First-principles data

C2H3N3O4SZn (P-1); r²SCAN+rVV10; elastic stiffness constant C44: 14.4 GPa; elastic stiffness constant C55: 19.5 GPa; elastic stiffness constant C66: 24.0 GPa; elastic stiffness constant C14: 4.4 GPa; elastic stiffness constant C15: 3.6 GPa; elastic stiffness constant C16: 12.1 GPa
Sc3Au4Ge2 (P-62m); DFT-r2SCAN; elastic stiffness constant C11: 166 GPa; elastic stiffness constant C12: 107 GPa; elastic stiffness constant C13: 103 GPa; elastic stiffness constant C33: 143 GPa; elastic stiffness constant C44: 48.6 GPa
LiInRh4O8 (F-43m); DFT-r2SCAN; elastic stiffness constant C11: 215 GPa; elastic stiffness constant C12: 141 GPa; elastic stiffness constant C44: 58.4 GPa
Hf5NbSi4 (P4/m); DFT-r2SCAN; elastic stiffness constant C16: -3.3 GPa
Mn23Tb6 (Fm-3m); DFT-r2SCAN; elastic stiffness constant C11: 143 GPa; elastic stiffness constant C12: 29.6 GPa; elastic stiffness constant C44: 59.3 GPa
PuC10O2N2H10Cl4 (P-1); r²SCAN+rVV10; elastic stiffness constant C45: 1.7 GPa; elastic stiffness constant C46: 6.4 GPa; elastic stiffness constant C56: 0.4 GPa
C12H10Cu2N4O8 (P21/c); r²SCAN+rVV10; elastic stiffness constant C11: 24.4 GPa; elastic stiffness constant C12: 8.5 GPa; elastic stiffness constant C13: 10.0 GPa; elastic stiffness constant C22: 36.2 GPa; elastic stiffness constant C23: 17.5 GPa; elastic stiffness constant C33: 38.3 GPa
AuCu3Hf2 (P4mm); DFT-r2SCAN; elastic stiffness constant C11: 170 GPa; elastic stiffness constant C12: 154 GPa; elastic stiffness constant C13: 125 GPa; elastic stiffness constant C33: 237 GPa; elastic stiffness constant C44: 60.7 GPa; elastic stiffness constant C66: 113 GPa